Calculated properties

According to r²SCAN+U+rVV10, Cu3O12PrScTc3 [No. 13] (remark: 4f moments left out) has a net magnetization after relaxing the spin orientations of 0.05 T and a net magnetisation per magnetic atom with non-collinear spins allowed of 0.17 μ_B.